At the r2SCAN+rVV10 level, Mg4As2O [I4/mmm, #139] shows a volumetric mass density of 3.82 g/cc, an energy relative to competing phases of 75 meV atom⁻¹ and an atomization energy per atom of 3.67 eV/atom.
According to DFT-r2SCAN, PrCo(CN)6 [P63/mmc, #194] has an effective hole mass parallel to the ab plane of 12 m_0 and a hole effective mass along c of 2.6 m_0.
At the r2SCAN+rVV10 shifted to the HSE06 gap level, AgPdBr3 [P-1, #2] shows a refractive index at 589 nm in a direction 40° from the a axis of 2.10, a refractive index n at 37° from [010] (λ = 589 nm) of 2.70 and a refractive index (589 nm, 33° from c) of 2.87.
According to DFT-r2SCAN, Zr3IrCu2Al3 [P-62m, #189] has a mean Bader effective charge Q_B of Zr of 1.52 e, a mean Bader effective charge Q_B of Ir of -4.14 e, a mean Bader effective charge Q_B of Cu of -2.23 e and a mean Bader effective charge Q_B of Al of 1.35 e.
According to r2SCAN+rVV10, Cs2CeYSe4 [P-3m1] has a magnetic moment at the Ce site of 1.01 μB.
At the DD-r2SCANH with spin-orbit coupling level, Cu2Mg3S4 [P42/nmc, #137] shows a smallest vertical gap relative to the band gap E_g, both from DD-r2SCANH of 0.00 eV.
At the DFT-r2SCAN level, LaPt2SnSb [P4/nmm, #129] shows a 5p-projected local density of states at the Fermi level per eV per antimony atom of 0.30.
According to PET-OMAD-S (machine-learned potential), Zr5Ga3 [I4/mcm] has a wavenumber of the lowest-lying optical phonon at the Brillouin zone centre (negative if imaginary) of 67.67 1/cm.
At the DFT-r2SCAN level, Pb5C3Ge2 [I-4m2, #119] shows a wavenumber of the lowest-lying optical phonon at the Brillouin zone centre (negative if imaginary) of 22.87 1/cm.
At the DFT-HSE06 level, Rb2LiSbBr6 [Fm-3m] shows a calculated E_g (direct) of 3.49 eV, a calculated band gap including spin-orbit coupling of 2.90 eV and a calculated SOC-corrected minimum direct gap of 3.40 eV.
According to r2SCAN+rVV10, In0.79Zn0.11Al0.1O1.445 glass (remark: a learned potential made the glass; this method failed its lab check; its conductivities tend to be low) has a vibrational thermal conductivity at 100 K in the Allen–Feldman model of 0.437 W/m-K, a vibrational thermal conductivity at 150 K in the Allen–Feldman model of 0.572 W/m-K, a vibrational thermal conductivity at 200 K in the Allen–Feldman model of 0.666 W/m-K, a vibrational thermal conductivity at 250 K in the Allen–Feldman model of 0.729 W/m-K, a vibrational thermal conductivity at 400 K in the Allen–Feldman model of 0.825 W/m-K and a vibrational thermal conductivity at 500 K in the Allen–Feldman model of 0.853 W/m-K.
According to r2SCAN+rVV10 with HSE06 band edges, a F_Se center in BaSe3 (barium triselenide) [P-421m, #113] (4e site (0.19, 0.69, 0.48)) has an acceptor level (-/0) above E_v of 0.72 eV and an acceptor level (-/0) below E_c of 1.19 eV.